Simulation summary

HfTi3Si4 (Pm) by LDA => unit cell volume (8 atoms) 118.1 Å³, volume per atom 14.77 Å³
La4Ni8AgPdSb6 (I-42m) by SevenNet-0 (machine-learned potential) => unit cell volume 791.5 Å³, number of atoms in the cell 40, volume per atom 19.79 Å³
GaYN2 (P-3m1) by r²SCAN+D3(BJ) => unit cell volume (Z = 2) 114.0 Å³
Sr2CoRh3 (R-3m) by r²SCAN => unit cell volume (hexagonal axes) 337.5 Å³, number of formula units Z 3, volume per atom 18.75 Å³
cubic cesium lead trifluoride by GGA-PBEsol => unit cell volume (5 atoms) 111.1 Å³
C15b Laves phase CaMgNi4 by PET-OMat-S (machine-learned potential) => unit cell volume (24 atoms) 342.6 Å³
Cs4NpBr7 (C2/m) by r²SCAN+rVV10 => unit cell volume 1043 Å³, number of formula units Z 2
Y4FeRuNi2 (I4/mmm) by r²SCAN+rVV10 => unit cell volume (Z = 2) 301.4 Å³, volume per atom 18.84 Å³
In3AlN4 (Cm) by GGA-PBEsol => unit cell volume 225.9 Å³, number of formula units Z 2
Hf3Pt (P63/mmc) by LDA => unit cell volume 148.7 Å³, number of formula units Z 2
Ag2Te4IBr (C2) by r²SCAN+rVV10 => unit cell volume 529.9 Å³, number of formula units Z 2
ScCuAuAl (F-43m) by r²SCAN => unit cell volume (Z = 4) 258.2 Å³